TiSi2O6 (space group C2) / PET-OMat-S (machine-learned potential) / conventional cell volume: 278.0 Å³ / number of formula units Z: 2
RhCu2 (space group P-3m1) / HSE06 / conventional cell volume (Z = 1): 37.92 Å³ / volume per atom: 12.64 Å³
TiCo (space group P4/nmm) / LDA / conventional cell volume (Z = 2): 50.66 Å³
SrAl2ZrO6 (space group P4/mmm) / PW91 / conventional cell volume: 103.1 Å³ / number of formula units Z: 1 / volume per atom: 10.31 Å³
CsTl2NbTe4 (space group I-42m) / PBEsol / conventional cell volume: 602.2 Å³ / number of atoms in the cell: 16
L12 LaSn3 (space group Pm-3m) / PBEsol / conventional cell volume: 105.9 Å³ / number of formula units Z: 1
SrHg2Ga2 (space group I4/mmm) / r2SCAN / conventional cell volume: 240.4 Å³ / number of formula units Z: 2
L12 Fe3Ni / PBEsol / conventional cell volume: 43.49 Å³ / number of atoms in the cell: 4 / volume per atom: 10.87 Å³